DFT results

KMnNpTe3 in P21/m by r2SCAN+rVV10 → normalized first moment of the occupied Np 5f projected density of states about the VBM -0.93 eV, number of 5s electrons per tellurium atom in filled states 1.7, normalized first moment of the occupied Te 5s projected density of states about the VBM -11.03 eV, number of 5p electrons per tellurium atom in filled states 4.7, normalized first moment of the occupied Te 5p projected density of states about the VBM -2.57 eV
Tl2ScPuS4 in P2/m by r2SCAN+rVV10 → normalized first moment of the occupied Pu 5f projected density of states about the VBM -0.64 eV, number of 3p electrons per sulfur atom in filled states 4.6, normalized first moment of the occupied S 3p projected density of states about the VBM -3.09 eV
FrBiMnCl6 in P312 by r2SCAN+U+rVV10 → normalized first moment of the occupied Cl 3p projected density of states about the VBM -1.99 eV
Zn2SiTe4 in P-42m by r2SCAN+rVV10 → normalized first moment of the occupied Te 5p projected density of states about the VBM -2.60 eV
Cs3GeS3 in C2/m by r2SCAN+rVV10 → normalized first moment of the occupied S 3p projected density of states about the VBM -1.51 eV
Ca3LaBi3 in P213 by r2SCAN+rVV10 → normalized first moment of the occupied Bi 6p projected density of states about the VBM -1.79 eV
Pb2SBr2 in Cmcm by r2SCAN+rVV10 → normalized first moment of the occupied Br 4p projected density of states about the VBM -2.60 eV
Cu2ZrSe2S in C2/m by r²SCAN → normalized first moment of the occupied S 3p projected density of states about the VBM -3.49 eV
PuSI in Pmmn by r2SCAN+rVV10 → normalized first moment of the occupied I 5p projected density of states about the VBM -2.70 eV
LaCuTeSe in P21/c by r2SCAN+rVV10 → normalized first moment of the occupied Te 5s projected density of states about the VBM -11.41 eV, number of 5p electrons per tellurium atom in filled states 4.6, normalized first moment of the occupied Te 5p projected density of states about the VBM -2.96 eV, number of 4p electrons per selenium atom in filled states 4.6, normalized first moment of the occupied Se 4p projected density of states about the VBM -3.13 eV
BaEuH2Br2 in P4mm by r²SCAN → normalized first moment of the occupied H 1s projected density of states about the VBM -3.54 eV, number of 4p electrons per bromine atom in filled states 5.6, normalized first moment of the occupied Br 4p projected density of states about the VBM -4.94 eV
Ag2SnTe2Se in Cmc21 by r2SCAN+rVV10 → normalized first moment of the occupied Te 5s projected density of states about the VBM -11.23 eV, number of 5p electrons per tellurium atom in filled states 4.6, normalized first moment of the occupied Te 5p projected density of states about the VBM -2.56 eV, number of 4p electrons per selenium atom in filled states 4.6, normalized first moment of the occupied Se 4p projected density of states about the VBM -3.60 eV
KAcCdSe3 in P21/m by r2SCAN+rVV10 → normalized first moment of the occupied Ac 5f projected density of states about the VBM -1.59 eV, number of 4p electrons per selenium atom in filled states 4.9, normalized first moment of the occupied Se 4p projected density of states about the VBM -1.16 eV
CsRbUSe3 in C2/c by r2SCAN+rVV10 → normalized first moment of the occupied U 5f projected density of states about the VBM -0.50 eV, number of 4p electrons per selenium atom in filled states 4.7, normalized first moment of the occupied Se 4p projected density of states about the VBM -1.81 eV
NaCrGeS3 in P21/m by r2SCAN+rVV10 → normalized first moment of the occupied S 3p projected density of states about the VBM -3.30 eV
K2Bi2SeS3 in P1 by r2SCAN+rVV10 → normalized first moment of the occupied Se 4p projected density of states about the VBM -1.32 eV, number of 3p electrons per sulfur atom in filled states 4.9, normalized first moment of the occupied S 3p projected density of states about the VBM -1.57 eV
BaPbSnCl6 in P42nm by r2SCAN+rVV10 → normalized first moment of the occupied Sn 5s projected density of states about the VBM -4.55 eV, number of 5p electrons per tin atom in filled states 1.3, number of 3p electrons per chlorine atom in filled states 5.6, normalized first moment of the occupied Cl 3p projected density of states about the VBM -2.56 eV
RbUS3 in Pm-3m by r2SCAN+rVV10 → normalized first moment of the occupied S 3p projected density of states about the VBM -2.05 eV
RbPbCrCl6 in P312 by r2SCAN+U+rVV10 → normalized first moment of the occupied Cr 3d projected density of states about the VBM -2.30 eV, number of 3p electrons per chlorine atom in filled states 5.5, normalized first moment of the occupied Cl 3p projected density of states about the VBM -1.93 eV
SrLaCuTe2Se in Cmcm by r2SCAN+rVV10 → normalized first moment of the occupied Te 5s projected density of states about the VBM -10.51 eV, number of 5p electrons per tellurium atom in filled states 4.9, normalized first moment of the occupied Te 5p projected density of states about the VBM -2.09 eV, number of 4p electrons per selenium atom in filled states 4.9, normalized first moment of the occupied Se 4p projected density of states about the VBM -2.94 eV